Calculated properties

At the PBEsol level, CsPbInCl6 [P312] (uniaxial strain ε = -1.6% along [11-20]) shows a volume of 36.1 A^3/atom.

According to r2SCAN+rVV10, a film of P-3m1 Ge2Sb2Te5(0001) on Pmn21 Cu3AsS4(010) has an ideal work of separation of 0.321 J m⁻², a shortest interfacial contact distance of 3.40 Å and an interface dipole potential step ΔV of -0.276 eV.

At the r2SCAN level, Sr2Ga2Si [C2/m] shows an electric field gradient V_zz at Si of -1.92 ×10²¹ V/m² and a Si quadrupolar asymmetry parameter η_Q of 0.05.

According to r2SCAN with spin–orbit coupling, Cu2CdSiTeSe3 [Cm] (remark: The undoped crystal's own electrons and holes change the coefficient by 10 μV/K or more up to 10¹⁸ per cm³ at 600 K and up to 10¹⁹ at 900 K, and the second set's often at heavier doping and lower temperature too. Those values, of which some even have their sign reversed, hang on the gap, and on giving electrons and holes the same relaxation time. r2SCAN usually makes a gap too narrow. HSE06 gives these bands a gap of 1.28 eV) has a n_i at 600 K of 3.5e+16 cm^-3 and a n_i at 900 K of 6.7e+17 cm^-3.